Computed values

tetragonal TiV$_4$Si$_3$ (I4/mcm, tetragonal) by PBEsol -> volume of the unit cell 419.5 Å³, number of formula units Z 4
hexagonal Y$_2$Rh$_3$Pt$_3$B$_4$ (P6/mmm, hexagonal) by r2SCAN -> volume of the unit cell (12 atoms) 163.2 Å³
trigonal Sr$_3$Ta$_2$NbO$_9$ (P$\bar{3}$m1, trigonal) by r2SCAN -> volume of the unit cell (15 atoms) 197.2 Å³
rhombohedral Y$_2$ZnNiO$_6$ (R$\bar{3}$, rhombohedral) by r²SCAN+U -> volume of the unit cell (hexagonal axes) 321.0 Å³, number of formula units Z 3
cubic TiPdNiAl (F$\bar{4}$3m, cubic) by r2SCAN -> volume of the unit cell (Z = 4) 221.0 Å³
cubic PtGaSi (F$\bar{4}$3m, cubic) by PET-MAD-S 1.6 (machine-learned potential) -> volume of the unit cell (Z = 4) 199.1 Å³
tetragonal LiMnAg (P4/nmm, tetragonal) by r2SCAN -> volume of the unit cell (6 atoms) 96.18 Å³
tetragonal Rb$_3$MnFe$_2$F$_9$ (P4/mmm, tetragonal) by PBE+U -> volume of the unit cell (15 atoms) 233.4 Å³
tetragonal Co$_4$Al$_3$C$_2$ (P4/mmm, tetragonal) by PBE -> volume of the unit cell (18 atoms) 182.2 Å³
trigonal ZrTiSnS$_6$ (P3m1, trigonal) by r²SCAN+D3(BJ) -> volume of the unit cell 194.7 Å³, number of formula units Z 1
CeFe₉Si₄ (I4/mcm) by r2SCAN -> volume of the unit cell 740.9 Å³, number of atoms in the cell 56
monoclinic FeScTaO$_5$ (P2$_1$/c, monoclinic) by r²SCAN+U -> volume of the unit cell (Z = 4) 375.4 Å³
cubic CaAuBi (F$\bar{4}$3m, cubic) by r²SCAN+rVV10 -> volume of the unit cell (Z = 4) 323.8 Å³
monoclinic ordered In$_{0.25}$Ga$_{0.25}$Al$_{0.5}$N (C2/m, monoclinic) by r2SCAN -> volume of the unit cell (16 atoms) 154.8 Å³
tetragonal potassium acid fluoride by r²SCAN+rVV10 -> volume of the unit cell 206.7 Å³, number of atoms in the cell 16
monoclinic Sr$_3$YFeN$_4$ (P2$_1$/m, monoclinic) by r2SCAN -> volume of the unit cell 320.8 Å³, number of atoms in the cell 18